compound; space group; functional; remark; result
orthorhombic ZrPt₆Ag; Amm2, no. 38; PBEsol; -; "conventional cell volume 750.0 Å³; number of formula units Z 6"
orthorhombic PtLi₃; Pmmm, no. 47; HISS; -; "conventional cell volume (4 atoms) 58.48 Å³; volume per atom 14.62 Å³"
rhombohedral PbGe(BO₃)₂; R3̄, no. 148; r²SCAN; -; volume of the conventional unit cell (hexagonal axes, Z = 3) 330.9 Å³
orthorhombic CsCoO₂; Fdd2, no. 43; HSE06; -; "cell volume 578.6 Å³; number of formula units Z 8"
tetragonal LaIrSi₃; I4mm, no. 107; r²SCAN; -; "unit-cell volume 181.5 Å³; number of atoms in the cell 10"
tetragonal Sr₈Ca; I4/mmm, no. 139; r²SCAN; -; "unit cell volume 997.2 Å³; number of atoms in the cell 18; volume per atom 55.40 Å³"
BaCu2InS4; I-42m; MACE-MPA-0 (machine-learned potential); -; "volume of the unit cell (Z = 2) 371.8 Å³; volume per atom 23.24 Å³"
monoclinic CoPt₂Ge₄; C2/m, no. 12; r²SCAN; -; "cell volume V 223.6 Å³; number of formula units Z 2; volume per atom 15.97 Å³"
Ba3NbSn2O9; P-3m1; r²SCAN; -; unit cell volume (Z = 1) 219.2 Å³
hexagonal Zr₂CdZn₆; P6/mmm, no. 191; PET-OMAD-S (machine-learned potential); -; "volume of the unit cell (Z = 1) 148.0 Å³; volume per atom 16.45 Å³"
orthorhombic MgAl₂O₄; Cmcm, no. 63; MACE-MPA-0 (machine-learned potential); -; unit cell volume (Z = 4) 247.0 Å³
tetragonal KBe₂AsSe; I4mm, no. 107; rev-vdW-DF2; -; "volume of the unit cell 195.2 Å³; number of atoms in the cell 10"
tetragonal Ca₂ZnN₂; I4/mmm, no. 139; PBEsol; -; "unit cell volume 157.0 Å³; number of formula units Z 2"
hcp Al; -; SevenNet-l3i5 (machine-learned potential); -; volume of the conventional unit cell (2 atoms) 32.97 Å³
hexagonal Ba₂LiAuAs₂; P6̄m2, no. 187; PET-OMat-S (machine-learned potential); -; "unit-cell volume 167.8 Å³; number of formula units Z 1"
monoclinic CoTlSi; P2₁/m, no. 11; mBEEF; -; "unit cell volume 96.39 Å³; number of formula units Z 2; volume per atom 16.07 Å³"
orthorhombic Cu₂SnSTe₂; Imm2, no. 44; r²SCAN; -; "unit cell volume 307.4 Å³; number of atoms in the cell 12"
orthorhombic TaHf₂NbGe₄; Pmmm, no. 47; r²SCAN; -; "unit cell volume 141.3 Å³; number of formula units Z 1"
ZrMo2C2; Immm; PET-MAD-S 1.6 (machine-learned potential); -; unit cell volume (10 atoms) 132.2 Å³
hexagonal ScZrSi; P6̄2m, no. 189; r²SCAN; -; unit cell volume (Z = 3) 177.2 Å³
orthorhombic Tl₂Sr₂O₅; Cmc2₁, no. 36; r²SCAN; -; conventional cell volume (Z = 4) 565.6 Å³
orthorhombic Fe₃Co₃Ni₂; Fmmm, no. 69; PBEsol; -; unit cell volume (32 atoms) 342.6 Å³
tetragonal Sc₅Co₄Pb; P4/mmm, no. 123; r²SCAN; doubtful; "cell volume V 174.2 Å³; number of formula units Z 1"
monoclinic BaSrAs₂O₆; Cm, no. 8; MACE-MPA-0 (machine-learned potential); -; "cell volume V 322.9 Å³; number of atoms in the cell 20"